DFT results

DFT-LDA run on CuNiAl2 (space group Fm-3m) finished: lowest zone-centre optic mode frequency (negative when imaginary) = 145.0 cm-1